DFT results

[LAK] BaSn5 (P6/mmm): formation enthalpy = -0.12 eV per atom